When the H3CO–Si(O)(O)–CH2–Si–SH surface dimer (strain ε = +1%) is calculated with PBE, the strain and crowding energy is 1.08 eV per dimer. When the H2N–Si–O–Si(O)–OH surface dimer under +0.5% strain is calculated with PBE, the strain and crowding energy is 0.25 eV per dimer and the ionisation energy is 4.06 eV.